DFT results

FeCl3 [Pnnm] by r²SCAN+U+rVV10 → volume of the conventional unit cell (Z = 4) 343.7 Å³
Ti3O [R-3c] by r2SCAN → conventional cell volume (hexagonal axes, Z = 6) 326.0 Å³
Zr2AuGa [P4/mmm] by r2SCAN → volume of the unit cell 76.44 Å³, number of formula units Z 1, volume per atom 19.11 Å³
AlSbO4 [C2/m] by MACE-MPA-0+D3(BJ) (machine-learned potential) → unit cell volume (24 atoms) 286.6 Å³
FeNiPtCu [Pmmm] by r2SCAN → unit cell volume (4 atoms) 50.08 Å³
Zr4Mn3Rh [P4/mmm] by PBEsol → volume of the conventional unit cell (Z = 1) 127.9 Å³
Rb3Tl2NpSe6 [C2/m] by r²SCAN+rVV10 → unit cell volume (24 atoms) 743.8 Å³
Ti2WIn [P4/mmm] by r2SCAN → volume of the conventional unit cell 69.60 Å³, number of formula units Z 1
Pb2(PO4)I [P-1] by r2SCAN → cell volume (16 atoms) 321.4 Å³
Sc2Al3AgSe8 [Imm2] by PBEsol → cell volume 637.3 Å³, number of atoms in the cell 28
Fe2YSi2 [I4/mmm] by PBEsol → conventional cell volume 144.9 Å³, number of formula units Z 2, volume per atom 14.49 Å³
In7Sn5 [Pmm2] by r2SCAN → unit-cell volume (12 atoms) 323.4 Å³, volume per atom 26.95 Å³